First-principles data

| Compound | Symmetry | Theory | Result |
|---|---|---|---|
| Ga₃V₂Ti₃ | P6₃/mcm | r2SCAN | volume of the conventional unit cell 247.5 Å³; number of formula units Z 2; volume per atom 15.47 Å³ |
| Ag6InSn | P4/mmm | r²SCAN+D3(BJ) | volume of the conventional unit cell 145.3 Å³; number of atoms in the cell 8 |